Calculated properties

## InGaN<sub>2</sub> (I-42d)
DFT (r2SCAN) results
remark: without LO-TO splitting
maximum zone-center phonon frequency (no LO-TO splitting): 649 cm-1

## Mn<sub>5</sub>Cr (Cmmm)
WC results
remark: doubtful: it includes the strain energy of another functional's geometry
formation enthalpy: 0.1 eV per atom

## MgCdTe<sub>2</sub> (Cm), lithium dopant on a magnesium site (Li<sub>Mg</sub>), on the 2a site, fractional coordinates 0.25, 0, 0.75
DD-RSH-CAM results
remark: further charges may be stable
(+/-) CTL above the VBM: 0.36 eV
(+/-) CTL below the CBM: 2.57 eV

## trigonal AlPO<sub>4</sub> (0001) on a rhombohedral Fe<sub>2</sub>O<sub>3</sub> (0001) substrate
r2SCAN+rVV10 with HSE06 band edges results
valence band offset E<sub>v</sub>(film) − E<sub>v</sub>(substrate): -1.70 eV
conduction band offset E<sub>c</sub>(film) − E<sub>c</sub>(substrate): 2.70 eV

## WRu<sub>3</sub> (P4/mmm)
DFT (r2SCAN) results
softest optical mode frequency at q = 0 (negative if unstable): 100.1 cm-1

## Hf6CrIn2 (P-62m)
DFT (r2SCAN) results
magnetic moment per atom: 0.0 μB/atom

## Cr<sub>4</sub>Ni<sub>15</sub>Zn (P4/mmm)
DFT (r2SCAN) results
average Bader charge of Cr: 0.85 e
average Bader charge of Ni: -0.25 e
average Bader charge of Zn: 0.31 e

## BaAu<sub>3</sub>GaS<sub>4</sub> (I4<sub>1</sub>/acd)
DFT (r2SCAN) results
formation enthalpy: -0.8 eV per atom

## DyNiSb (F-43m)
DFT (r2SCAN) results
electron polaron coupling constant α: 0.211
stabilisation energy of the electron polaron: 4.9 meV
hole polaron coupling constant (Froehlich alpha): 0.128
hole polaron stabilization energy: 3.0 meV
polaron-renormalised hole mass: 0.34 m_e
effective LO phonon energy ħω_LO: 23 meV

## Sc<sub>4</sub>AuGa<sub>3</sub> (P4/mmm)
DFT (r2SCAN) results
real part of the dielectric function at 633 nm: -2.4
imaginary part of the dielectric function at 633 nm: 22

## Nb<sub>5</sub>As<sub>4</sub> (I4/m)
DFT (r2SCAN) results
calculated bandgap: 0.0 eV

## InSbS<sub>4</sub> (P2/m)
r2SCAN+rVV10 results
electron effective mass along a direction 9° from [100]: 0.37 m_e
electron effective mass along [010]: 0.74 m_e
m<sub>e</sub>* (9° from c*): 1.2 m_e